{"formula": "Nb2TiTe6", "sg": "#12", "xc": "r2SCAN+D4", "exfoliation energy [meV/Å²]": 18.5, "exfoliation energy without dispersion correction [meV/Å²]": 6.04}
{"formula": "ordered MgSe0.75Te0.25", "sg": "#8", "xc": "DFT (PBEsol)", "remark": "doubtful", "hole effective mass m_h* harmonically averaged over directions [m_0]": 0.566}
{"formula": "GeCl3F3Si", "sg": "C2/m", "xc": "r2SCAN+rVV10+SOC", "calculated min. direct gap [eV]": 5.384}
{"formula": "MgEr2Se4 spinel", "xc": "r2SCAN+rVV10", "modulus of rigidity (G) [GPa]": 21.7, "Young's modulus [GPa]": 58.1, "Poisson ratio (ν)": 0.34, "theoretical density [g/cm³]": 5.91, "incompressibility K [GPa]": 60.5, "A_U": 0.60}